{"compound": "Sc5RhGa4", "space_group": "P4/mmm", "method": "PET-OMat-S (machine-learned potential)", "volume of the unit cell (10 atoms) [Å³]": 185.5}
{"compound": "wurtzite mercuric telluride", "method": "optPBE-vdW", "volume of the unit cell (Z = 2) [Å³]": 150.0}
{"compound": "AgTaWMo", "space_group": "Pmmm", "method": "PBEsol", "volume of the unit cell (Z = 1) [Å³]": 64.71}
{"compound": "NaBiSn2O6", "space_group": "R3", "method": "MACE-MPA-0 (machine-learned potential)", "volume of the unit cell (hexagonal axes) [Å³]": 402.2, "number of formula units Z": 3}
{"compound": "SrPt2Si2", "space_group": "I4/mmm", "method": "r2SCAN", "volume of the unit cell (Z = 2) [Å³]": 185.7, "volume per atom [Å³]": 18.57}
{"compound": "Na5AuCl4", "space_group": "I4/mmm", "method": "r2SCAN+rVV10", "volume of the unit cell [Å³]": 450.2, "number of formula units Z": 2, "volume per atom [Å³]": 22.51}
{"compound": "Ba4Bi7Sb", "space_group": "P2/m", "method": "r2SCAN", "volume of the unit cell [Å³]": 434.9, "number of atoms in the cell": 12}
{"compound": "LiTaO3", "space_group": "R-3c", "method": "PBEsol", "volume of the unit cell (hexagonal axes) [Å³]": 315.7, "number of atoms in the cell": 30}
{"compound": "BaCaCd4As4", "space_group": "Cmmm", "method": "PBEsol", "volume of the unit cell [Å³]": 487.1, "number of formula units Z": 2, "volume per atom [Å³]": 24.36}
{"compound": "LaGeS", "space_group": "P4/nmm", "method": "r2SCAN", "volume of the unit cell [Å³]": 146.1, "number of formula units Z": 2}
{"compound": "antifluorite dilithium selenide", "space_group": "Fm-3m", "method": "r2SCAN+D4", "volume of the unit cell [Å³]": 212.2, "number of atoms in the cell": 12}
{"compound": "RuNiGeSi", "space_group": "P2_1", "method": "MACE-MPA-0 (machine-learned potential)", "volume of the unit cell [Å³]": 103.5, "number of formula units Z": 2, "volume per atom [Å³]": 12.94}
{"compound": "K2SeBr6 (potassium hexabromoselenate(IV))", "space_group": "P4/mnc", "method": "r2SCAN+rVV10", "volume of the unit cell (Z = 2) [Å³]": 551.9}
{"compound": "CsKAuBi", "space_group": "Ama2", "method": "PET-OMAD-S (machine-learned potential)", "volume of the unit cell (Z = 4) [Å³]": 615.0}
{"compound": "Sr2PdSe", "space_group": "R-3m", "method": "r2SCAN", "volume of the unit cell (hexagonal axes) [Å³]": 366.6, "number of atoms in the cell": 12}
{"compound": "La3Cu2Au", "space_group": "P-3m1", "method": "r2SCAN", "volume of the unit cell (6 atoms) [Å³]": 152.0}